First-principles data

1. CsHBr2 (P4/mmm): DFT-r2SCAN magnetic moment 0.00 μB/formula unit